Compound; Symmetry; Functional; Remark; Result
scandium yttrium aluminum nitride Sc₂Y₂AlN₅; R3m, no. 160; MACE-MPA-0 (machine-learned potential); -; "cell volume V (hexagonal axes) 365.5 Å³; number of formula units Z 3"
Sr₆Te₄SSe; C2/m, no. 12; MACE-MPA-0 (machine-learned potential); -; cell volume V (24 atoms) 843.2 Å³
titanium oxide Ti₂O; Pnnm, no. 58; DFT-r2SCAN; -; "cell volume V 217.3 Å³; number of atoms in the cell 18; volume per atom 12.07 Å³"
Mn-Fe-Co compound MnFe₃Co; Cm, no. 8; DFT-PBEsol; doubtful; "cell volume V 100.4 Å³; number of atoms in the cell 10; volume per atom 10.04 Å³"
thallium copper selenide TlCuSe₄; Pna2₁, no. 33; r²SCAN+rVV10; -; cell volume V (24 atoms) 609.4 Å³
Cs2TiSe3; Cmcm; DFT-r2SCAN; -; cell volume V (Z = 4) 849.2 Å³
TiVO4; Pmc21; PET-OMat-S (machine-learned potential); -; "cell volume V (12 atoms) 201.7 Å³; volume per atom 16.81 Å³"
Pd-Bi compound PdBi; P6₃/mmc, no. 194; DFT-r2SCAN; -; "cell volume V 90.52 Å³; number of formula units Z 2"
rock-salt ZrN; -; PET-OMat-S (machine-learned potential); -; "cell volume V 97.07 Å³; number of atoms in the cell 8"
Ta₃Si₅Ge₈; Pmm2, no. 25; PET-MAD-S 1.6 (machine-learned potential); -; "cell volume V 353.8 Å³; number of atoms in the cell 16"
Pt₃TeSSe₄; P3m1, no. 156; r²SCAN+D3(BJ); -; cell volume V (Z = 1) 190.5 Å³
Ga₃InAsSb₃; Pm, no. 6; r²SCAN+D3(BJ); -; "cell volume V 227.1 Å³; number of formula units Z 1"